Calculations on KLiNi2O4 (C2/m, No. 12) with r2SCAN+U yield a unit-cell volume of 160.0 Å³ and a number of formula units Z of 2.
With DFT (r2SCAN), we obtain for LiBeAs (P4/nmm, No. 129) a unit cell volume of 86.70 Å³, a number of formula units Z of 2 and a volume per atom of 14.45 Å³.
With r2SCAN+D3(BJ)-ATM+SOC, we obtain for Pd5Zn (C2/m, No. 12) a unit cell volume of 174.3 Å³ and a number of formula units Z of 2.
Calculations on YRh2 (Fd-3m, No. 227) with DFT (r2SCAN) yield a unit cell volume (Z = 8) of 421.7 Å³.